{"compound": "hexagonal BaV6O11", "space_group": "P63/mmc, No. 194", "method": "PBE0", "volume of the unit cell (Z = 2) [Å³]": 391.0}
{"compound": "tetragonal RhNiMg2", "space_group": "P4/mmm, No. 123", "method": "HSE06 hybrid DFT", "conventional cell volume [Å³]": 56.79, "number of formula units Z": 1}
{"compound": "monoclinic Ti2Cl3I3", "space_group": "Pm, No. 6", "method": "PBE+D3(BJ)", "cell volume [Å³]": 235.1, "number of formula units Z": 1}
{"compound": "orthorhombic YLuCu2C2", "space_group": "Fmmm, No. 69", "method": "r2SCAN+SOC", "unit-cell volume [Å³]": 732.6, "number of atoms in the cell": 48}